At the DFT (r2SCAN) level, Hf3 Ir1 Ni2 [Cmmm] shows a ρλ along the worst axis of 22.5 ×10⁻¹⁶ Ω m².
At the r²SCAN+SOC level, C7H4AgNO5 [P2_1/c] shows a valence-band spin-splitting energy of 0.00 meV, a spin-splitting parameter α of the valence band of 0.00 eV Å, a spin splitting of the conduction band of 0.00 meV and a conduction-band spin-splitting coefficient α of 0.00 eV Å.
According to r²SCAN+U, Bi1 Cr1 O4 [Fddd] has a Bi 6s PDOS at EF (states/eV/Bi atom) of 0.003, a Bi 6p PDOS at EF (states/eV/Bi atom) of 0.022, a Cr 3d PDOS at EF (states/eV/Cr atom) of 0.31 and an O 2p PDOS at EF (states/eV/O atom) of 0.059.
According to r²SCAN+rVV10, N1 Sn1 Sr3 [Cmmm] has a reflectivity for light of wavelength 450 nm of 41 %, a reflectivity for light of wavelength 550 nm of 37 %, a reflectivity for light of wavelength 633 nm of 37 % and a reflectivity for light of wavelength 650 nm of 36 %.
According to DFT (r2SCAN), Ca3Ga3Ge3O14 [P321] has an E_f of -2.28 eV per atom.
At the SevenNet-l3i5 (machine-learned potential) level, Ag7 Co2 Sb1 Sn2 [P-3m1] (under 12 GPa) shows a volume of 16.4 A^3/atom.
According to DFT (PBEsol), Ca1 Cs1 F1 H2 [P4/mmm] has a static dielectric constant κ of 9.4.
At the r²SCAN+rVV10 level, trigonal HfS2 (0001) deposited on hexagonal ZnS (10-10) [4H polytype] shows a W_sep of 0.29 J m-2, a shortest distance across the interface of 2.61 angstrom and an interface dipole of -0.66 eV.
At the DFT (r2SCAN) level, Al1 Ga12 Zn6 [R-3] shows a free-carrier plasma frequency of 5.94 eV, an rms electron group velocity at EF of 8.94 ×10⁵ m/s, a resistivity–mean free path product (ρλ) of 13.1 ×10⁻¹⁶ Ω m², a minimum plasma frequency of 5.93 eV, an ωp,max of 5.97 eV and a resistivity–mean free path product along the best axis of 13.1 ×10⁻¹⁶ Ω m².
At the r²SCAN+U level, Co3 La2 O9 Sr1 [C2/c] shows an E_hull of 22 meV/atom and a density ρ of 6.48 g/cm^3.
At the DFT (r2SCAN) level, PSO [I4/mmm] shows a density ρ of 3.235 g/cm^3, an average nearest-neighbor distance ⟨dNN⟩ of 2.030 angstrom, an a-axis length of 3.465 angstrom, a length of lattice vector c of 13.52 angstrom and an average of the 4 shortest interatomic distances from the P site of 2.038 angstrom.
According to LC-ωPBE, NaCuAl2Se4 [I-4] has a volume of 23.4 A^3/atom.
According to r²SCAN+rVV10, Pm-3m CuAu3(110) on F-43m GaN(110) has a shortest distance across the interface of 1.88 angstrom and an interface dipole of -0.21 eV.
According to DFT (r2SCAN), Cr2TiSe4 [C2/m] has a maximum local moment m_max of 3.16 Bohr magnetons, a magnetization of 0.66 T, a magnitude of the spin polarization at the Fermi level of 100 % and a magnetic energy difference ΔE = E_other − EFM (lowest-energy other order) of 26 meV per magnetic atom.
According to G0W0+BSE, Sr2ZnS2F2 [P-4m2] has a real part of the complex refractive index at 589 nm with excitonic effects of 2.092.
At the r²SCAN+SOC level, Cu1 La2 S5 Sb1 [Ima2] shows an intrinsic thermopower at 900 K of -478 uV/K.